SevenNet-l3i5 (machine-learned potential) run on Ti2BC (Amm2) finished: volume of the unit cell = 80.69 Å³, number of atoms in the cell = 8